r2SCAN+rVV10 predicts that C₃₀H₂₈N₂O₁₄Zn₃ in No. 2 has an average volume per atom of 10 Å³ per atom.

HISS predicts that the zirconium indium nitride Zr₆In₂N in No. 225 has an average volume per atom of 20 Å³ per atom.

HSE03 gives SbSc₄Te₄ in No. 12 an average volume per atom of 28 Å³ per atom.

r2SCAN predicts that CoPt₄Zn intermetallic in No. 123 has an average volume per atom of 14 Å³ per atom.